| Crystal | Space group | Theory | Refractive index at 589 nm for light polarized at 58° to b | 589 nm refractive index along an indicatrix axis inclined at 30° to a | Refractive index n for 589 nm light polarised at 10° to the c axis |
|---|---|---|---|---|---|
| C18H16N2O2S2 | P-1, no. 2 | r2SCAN+rVV10 shifted to the HSE06 gap | 1.79 | 1.96 | 2.08 |